compound; space group; functional; shear modulus of elasticity [GPa]; tensile modulus [GPa]; Poisson's coefficient ν; density [g/cc]; bulk modulus (K) [GPa]; AU
orthorhombic ZnSnN2; Pna21; r2SCAN; 70.3; 183; 0.30; 6.54; 151; 0.13